ZnNiBa2N (space group P4/mmm) / r2SCAN meta-GGA / ⟨V_Bader⟩(Ba): 27.4 Å3 / ⟨V_Bader⟩(Ni): 19.7 Å3 / ⟨V_Bader⟩(Zn): 31.3 Å3 / ⟨V_Bader⟩(N): 14.6 Å3
Hf7TiO16 (space group P-1) / r2SCAN meta-GGA / ⟨V_Bader⟩(Hf): 9.8 Å3 / ⟨V_Bader⟩(Ti): 7.2 Å3 / ⟨V_Bader⟩(O): 12.3 Å3
In2IrSc3 (space group Cmmm) / r2SCAN meta-GGA / ⟨V_Bader⟩(Sc): 11.8 Å3 / ⟨V_Bader⟩(Ir): 30.4 Å3 / ⟨V_Bader⟩(In): 28.2 Å3
U3CdTl4O12 (space group Im-3m) / r2SCAN meta-GGA / ⟨V_Bader⟩(Tl): 25.2 Å3 / ⟨V_Bader⟩(Cd): 14.9 Å3 / ⟨V_Bader⟩(U): 14.0 Å3 / ⟨V_Bader⟩(O): 13.7 Å3
CuPbAs2O7 (space group P21/c) / r2SCAN+U / ⟨V_Bader⟩(Pb): 21.4 Å3 / ⟨V_Bader⟩(Cu): 10.5 Å3 / ⟨V_Bader⟩(As): 7.6 Å3 / ⟨V_Bader⟩(O): 15.1 Å3
Al4Ag4Mg3 (space group Immm) / r2SCAN meta-GGA / ⟨V_Bader⟩(Mg): 7.5 Å3 / ⟨V_Bader⟩(Ag): 33.7 Å3 / ⟨V_Bader⟩(Al): 12.8 Å3
ZnAgSb (space group C2/m) / r2SCAN meta-GGA / ⟨V_Bader⟩(Ag): 20.8 Å3 / ⟨V_Bader⟩(Zn): 16.3 Å3 / ⟨V_Bader⟩(Sb): 30.7 Å3
Bi2Ni2CoS2 (space group C2/m) / r2SCAN meta-GGA / ⟨V_Bader⟩(Co): 12.1 Å3 / ⟨V_Bader⟩(Ni): 12.3 Å3 / ⟨V_Bader⟩(Bi): 24.8 Å3 / ⟨V_Bader⟩(S): 20.9 Å3
Y2TaIr4Ga3 (space group P-4m2) / r2SCAN meta-GGA / ⟨V_Bader⟩(Y): 15.3 Å3 / ⟨V_Bader⟩(Ta): 15.4 Å3 / ⟨V_Bader⟩(Ir): 24.4 Å3 / ⟨V_Bader⟩(Ga): 13.6 Å3
VNiPt (space group Imm2) / r2SCAN meta-GGA / ⟨V_Bader⟩(V): 9.3 Å3 / ⟨V_Bader⟩(Ni): 11.5 Å3 / ⟨V_Bader⟩(Pt): 17.7 Å3
WNa4O2N2 (space group P-1) / r2SCAN meta-GGA / ⟨V_Bader⟩(Na): 9.2 Å3 / ⟨V_Bader⟩(W): 13.2 Å3 / ⟨V_Bader⟩(O): 19.9 Å3 / ⟨V_Bader⟩(N): 22.5 Å3
ordered TlBr0.5Cl0.5 (space group Fm-3m) / r2SCAN+rVV10 / ⟨V_Bader⟩(Tl): 28.1 Å3 / ⟨V_Bader⟩(Br): 31.5 Å3 / ⟨V_Bader⟩(Cl): 28.5 Å3
TiRhCu (space group C2/c) / r2SCAN meta-GGA / ⟨V_Bader⟩(Ti): 9.5 Å3 / ⟨V_Bader⟩(Rh): 18.6 Å3 / ⟨V_Bader⟩(Cu): 13.4 Å3
Mn3CrO8 (space group R-3m) / r2SCAN+U+rVV10 / ⟨V_Bader⟩(Mn): 6.8 Å3 / ⟨V_Bader⟩(Cr): 6.8 Å3 / ⟨V_Bader⟩(O): 12.3 Å3
6R-CaGe2 (space group R-3m) / r2SCAN meta-GGA / ⟨V_Bader⟩(Ca): 14.7 Å3 / ⟨V_Bader⟩(Ge): 27.7 Å3
Gd2ZnSb4 (space group P-4m2) / r2SCAN+rVV10 / ⟨V_Bader⟩(Gd): 18.8 Å3 / ⟨V_Bader⟩(Zn): 16.8 Å3 / ⟨V_Bader⟩(Sb): 32.3 Å3